First-principles data

Crystal, Space group, Theory, Result
Ir2TiSi, Cmcm, r²SCAN, minimum Ir–Si interatomic distance 2.45 Å; minimum Ir–Ti interatomic distance 2.68 Å
half-Heusler CoSbZr, "F-43m, No. 216", r²SCAN, minimum Co–Sb interatomic distance 2.63 Å; minimum Zr–Co interatomic distance 2.63 Å
LaPb2S6U, "R3, No. 146", r2SCAN+rVV10, minimum U–S interatomic distance 2.62 Å; minimum La–S interatomic distance 2.83 Å; minimum Pb–S interatomic distance 2.92 Å
Mn3Zn10, "Fmm2, No. 42", r²SCAN, minimum Mn–Zn interatomic distance 2.55 Å; first-neighbor distance r(Zn–Zn) 2.55 Å; first-neighbor distance r(Mn–Mn) 2.64 Å
RhPdSb4, P21/c, r²SCAN, minimum Rh–Sb interatomic distance 2.62 Å; minimum Pd–Sb interatomic distance 2.69 Å
O9RuS3, "Cc, No. 9", r²SCAN, minimum S–O interatomic distance 1.42 Å; minimum Ru–O interatomic distance 2.02 Å
CuIr3P4Y2, "P-4m2, No. 115", r²SCAN, minimum Ir–P interatomic distance 2.33 Å; minimum Cu–P interatomic distance 2.43 Å; minimum Y–P interatomic distance 3.10 Å
GaMnRh, "P6_3/mmc, No. 194", r²SCAN, minimum Rh–Ga interatomic distance 2.47 Å; first-neighbor distance r(Mn–Mn) 2.67 Å
La2NiPdSb2, "P-6m2, No. 187", r²SCAN, minimum Ni–Sb interatomic distance 2.62 Å; minimum Pd–Sb interatomic distance 2.62 Å; minimum La–Ni interatomic distance 3.34 Å
UTiO5, C2/c, r²SCAN, minimum U–O interatomic distance 1.88 Å; minimum Ti–O interatomic distance 1.91 Å
Pd2RaS4, "P2_1/m, No. 11", r²SCAN, first-neighbor distance r(S–S) 2.09 Å; minimum Pd–S interatomic distance 2.33 Å; minimum Ra–S interatomic distance 3.28 Å
PrRhSi2, "Cmcm, No. 63", r²SCAN, minimum Rh–Si interatomic distance 2.36 Å; minimum Pr–Si interatomic distance 3.19 Å